Simulation summary

| Compound | Symmetry | System | Theory | γ_surf [J/m^2] |
|---|---|---|---|---|
| In7AlP8 | F-43m | (100) surface, ending in half a plane of In over 4 P | r2SCAN+rVV10 | 1.11 |